DFT results

| formula | space group | method | conventional cell volume (15 atoms) [Å³] |
|---|---|---|---|
| trigonal YLa<sub>5</sub>O<sub>9</sub> | P31m | r2SCAN+D3(BJ) | 236.7 |